monoclinic Br₃Ru (space group No. 12) by PBEsol+DMFT → Sommerfeld coefficient γ 47.04 mJ/(mol K²)
cubic CoNi₇ (space group No. 225) by PBEsol+DMFT → Sommerfeld coefficient γ 179.20 mJ/(mol K²)